First-principles data

When SnZn$_2$Se$_3$S (Cm) is calculated with SG4, the unit cell volume (Z = 2) is 336.8 Å³ and the volume per atom is 24.06 Å³.